Simulation summary

At the DFT-r2SCAN level, TaAu8 (I4/mmm) shows a modulus of elasticity in shear of 24 GPa and a modulus of elasticity in tension of 67 GPa.
According to r²SCAN+rVV10, Zr₃GeO₈(001) [I4̄2m] on Mo(100) [Im3̄m] (remark: this method missed its lab check) has a static dielectric constant ε_⊥ of the film perpendicular to its plane of 15.7.
According to DFT-r2SCAN, Eu(BF₄)₂ (C2/m) has a K/G of 3.17, a longitudinal wave velocity of 4.13 km s⁻¹, a shear-wave speed c_s of 1.95 km s⁻¹, a Debye-averaged speed of sound of 2.19 km s⁻¹, a Debye temperature of 289 K and a minimum phonon thermal conductivity of 0.88 W m⁻¹ K⁻¹.
At the DFT-PBEsol level, RaPbWO₆ (P312) shows an elastic stiffness coefficient c33 of 74.20 GPa, an elastic stiffness coefficient c44 of 26.02 GPa, a Poisson's ratio from the Hill-averaged bulk and shear moduli of 0.342, a longitudinal sound velocity v_l (polycrystalline) of 3.764 km s⁻¹, an aggregate shear-wave velocity V_S of 1.843 km s⁻¹ and a Θ_D (elastic) of 240.1 K.
Experiment gives AgAlTe2 (chalcopyrite, I-42d) a band gap of 2.2 eV. At the DFT-PBEsol level, AgAlTe₂ (silver aluminum ditelluride) (P4̄m2) shows a calculated band gap of 0.56 eV.
At the r²SCAN+U level, Sr₃Ti₂MoO₉ (C2/m) shows a distance to the convex hull of 7 meV per atom and a ρ_calc of 5.39 g/cm^3.
At the HISS level, MgHf₃C₄ (Pm3̄m) shows a lowest zone-center optical phonon frequency (negative if imaginary) of 125.7 cm^-1.
According to DFT-r2SCAN, Mg6Ga5Al (Immm) has an avg. Bader charge (Mg) of 1.52 e, an avg. Bader charge (Ga) of -1.63 e and an avg. Bader charge (Al) of -0.93 e.
According to r²SCAN+rVV10, C₁₂H₁₀Br₂ (C2/c) has a modulus of elasticity in shear of 6.1 GPa, a modulus of elasticity in tension of 15.7 GPa, a Poisson ratio of 0.30, a ρ_calc of 2.09 g/cm^3, a bulk modulus of 12.4 GPa and a universal anisotropy factor A_U of 5.3.
At the r²SCAN+rVV10 level, InIrCl6 (C2) shows a barycentre of the filled part of the Cl 3p band referenced to the valence band edge E_v of -3.21 eV.
At the DFT-HSE06 level, the (100) surface plane of V₄SiSe₄S₄ (F4̄3m) (2 Se termination above 2 S, from the bulk band edges) shows a valence band maximum below the vacuum level of 5.92 eV.
According to DFT-r2SCAN, Ruddlesden–Popper Li₂SrNb₂O₇ (I4/mmm) has a calculated band gap of 2.04 eV.
At the DFT-r2SCAN level, the 189Os Mössbauer spectrum of AgCuOsCl₆ (P3̄1c) shows an Os isomer shift relative to a ¹⁸⁹Ir source of 1.49 mm/s.
At the PET-OMat-S (machine-learned potential) level, Ag substituting for Sn in cubic BaSnO3 (Pm-3m) (1 in 7) shows a substitution energy E_sub of 6.39 eV.
According to r²SCAN+U, Sr₃Ta₂MoO₉ (P3̄m1) has a μ_0M of 0.12 T and a spin polarization at the Fermi level of -100 %.
At the DFT-HSE06 level, MgTiO₂F₂ (Cmmm) shows a calculated direct gap E_g^dir of 4.46 eV.
At the r²SCAN+rVV10 level, NiGaGe (P4/nmm) (remark: doubtful: it includes the strain energy of another functional's geometry) shows an E_f of -0.24 eV/atom.
At the r²SCAN with HSE06 band edges level, As on P's site in BeSiAsP (Cc) (in the growth that favours it most) shows an energy of defect formation with the Fermi level at the gap centre of 0.08 eV.
According to DFT-r2SCAN, CaNi₃B₂ (P6₄22) has a V_zz at the Ca nucleus of 7.09 ×10²¹ V/m², a Ca quadrupolar asymmetry parameter η_Q of 0.03, a magnitude of the Ca quadrupole coupling constant of 7.00 MHz, a Ca NQR frequency ν_NQR (highest line) of 1.50 MHz, a V_zz at the B nucleus of -0.59 ×10²¹ V/m² and a B quadrupolar asymmetry parameter η_Q of 0.27.
Experiment gives unstrained MgSiO3 (clinoenstatite) a refractive index of 1.654 (at 589 nm, single listed index). At the HSE06+BSE level, high-pressure clinoenstatite (magnesium metasilicate) (C2/c) (-0.75% biaxial strain in the (001) plane) shows a refractive index at 589 nm including excitonic effects of 1.721.
According to r²SCAN+rVV10, Tl₂ZrI₄Cl₂ (C2/m) has an electron effective mass along b of 0.76 m_0, an effective mass of electrons at an angle of 7° to the crystallographic c axis of 0.91 m_0 and an effective mass of conduction electrons along a direction inclined 7° to the reciprocal lattice vector a* of 4.3 m_0.
As measured, TiBr2 (P-3m1) has a = 3.629, c = 6.492 Å (CdI2 type). According to r²SCAN+D3, TiBr₂ (titanium(II) bromide) (P3̄m1) has a cell length a of 3.789 Å and a c-axis length of 6.271 Å.
According to DFT-r2SCAN, Zr₄BiSbP₂ (P6̄m2) has a real dielectric function ε_1(633 nm) of 5.7 and an optical dielectric constant (imaginary part, 633 nm) of 17.
According to DFT-r2SCAN, Cm₃SbO₇ (Cmcm) has an electron DOS effective mass of 0.44 m_0, a conduction band effective density of states N_c at room temperature of 7.3e+18 cm^-3, an energy difference from the first conduction band to the next with the same spin of 1.20 eV, a m_h* of 9.2 m_0, a m_dh* of 11 m_0 and a valence-band effective DOS at room temperature of 9e+20 cm^-3.
According to HSE03, a neutral B vacancy in Sc₃BC₃ (P4/mmm) (28-atom cell) has an average DOS within approximately ±0.4 eV of the Fermi level of 0.248 states/eV per atom.
According to r²SCAN + spin-orbit coupling, SrZrN₂ (R3̄m) (remark: The undoped crystal's own electrons and holes change the coefficient by 10 μV/K or more up to 10¹⁸ per cm³ at 600 K and up to 10¹⁹ at 900 K, and the second set's often at heavier doping and lower temperature too. Those values, of which some even have their sign reversed, hang on the gap, and on giving electrons and holes the same relaxation time. r2SCAN usually makes a gap too narrow. HSE06 gives these bands a gap of 1.15 eV) has an undoped thermopower S at room temperature with relaxation time inversely proportional to the DOS of -348 μV K⁻¹, an undoped thermopower S at 600 K with relaxation time inversely proportional to the DOS of -296 μV K⁻¹ and an undoped thermopower S at 900 K with relaxation time inversely proportional to the DOS of -266 μV K⁻¹.
At the DFT-r2SCAN level, MgZn10Ga2 (Fmmm) shows a CIELAB lightness L* of 94, a CIELAB a* of 0.00, a CIE b* of 0.00 and a CIELAB chroma of 0.00.
According to DFT-HSE06, Ca₂GaRhO₆ (P2₁/c) has a calculated direct gap E_g^dir of 0.84 eV.
According to DFT-r2SCAN, Cu₂SiTe₂Se (Cmc2₁) has a distance to the convex hull of 65 meV per atom, an E_coh of 3.41 eV/atom, a ρ_calc of 5.61 g/cm^3 and an E_form (SOC) of -0.152 eV/atom.
According to r²SCAN with HSE06 band edges, the Y self-interstitial in BaY₂O₄ (barium yttrium oxide) (Pnma) has a number of unpaired electrons (q = +3) of 0.00, a number of unpaired electrons (q = +2) of 1 and a number of unpaired electrons (q = +1) of 0.00.
According to PBEsol+DMFT, TiMoFe (Imma) (on the lattice of ScMoFe) has a long-time d-shell moment in the paramagnet (maximum over sites) of 0.559 μ_B, a max. instantaneous d moment of 1.918 μ_B and an effective mass enhancement of 1.469.
According to DFT-r2SCAN, EuCdSn (P6₃mc) has a size of the spin moment per europium atom with spin-orbit interaction included of 6.85 μ_B and a total spin moment (SOC included) of 6.99 μB per formula unit.